First-principles data

- Sc2O2S (P-3m1): MACE-MPA-0+D3(BJ) (machine-learned potential) volume of the unit cell 67.05 Å³, number of formula units Z 1
- Ba3Cu6SiGe2 (C2/c): PBEsol cell volume V (Z = 4) 1014 Å³, volume per atom 21.12 Å³